First-principles data

compound  space group  functional  remark  result
NiAs-type PtPb  -  r2SCAN+D3  -  cell volume 87.72 Å³; number of formula units Z 2
HfNI  R-3m  MACE-MPA-0+D3(BJ) (machine-learned potential)  -  cell volume (hexagonal axes) 368.3 Å³; number of atoms in the cell 18
Y2NiIn  P4/mmm  r2SCAN meta-GGA  -  cell volume (Z = 1) 91.32 Å³
rocksalt YN  -  PET-OMat-S (machine-learned potential)  -  cell volume (Z = 4) 117.9 Å³
Au2Ag7In3  Amm2  DFT (PBE)  -  cell volume (24 atoms) 472.0 Å³
LaCu2GaGe  I4mm  PET-OMAD-S (machine-learned potential)  -  cell volume (10 atoms) 177.2 Å³
SnGe2S3  Cm  DFT (PBEsol)  doubtful: it relaxed to a cell whose proportions differ from the given one's by over 8%  cell volume (Z = 2) 258.7 Å³; volume per atom 21.55 Å³
RbSb  P212121  r2SCAN+rVV10  -  cell volume 669.6 Å³; number of atoms in the cell 16; volume per atom 41.85 Å³